Calculated properties

Crystal  Space group  Functional  Result
SbN2H6F5  Pnma  r²SCAN+rVV10  distance to the convex hull 81 meV/atom; cohesive energy 3.58 eV per atom; density 3.39 g/cm3; formation energy with SOC -1.375 eV per atom
Cs2Ru2OF10  P2/c  r2SCAN  distance to the convex hull 0.0 meV/atom; cohesive energy 4.04 eV per atom; density 4.31 g/cm3